DFT results

Crystal & Symmetry & Method & Volume of the unit cell (Z = 1) [Å³] \\
\hline
hexagonal SrCu2Al9 & P6/mmm, no. 191 & r²SCAN+rVV10 & 216.7 \\